Simulation summary

When Ta5Ga2Ge [I4/mcm] is calculated with r2SCAN, the size of the Ge NMR quadrupolar coupling C$_Q$ is 45.0 MHz and the highest Ge NQR frequency is 7.49 MHz.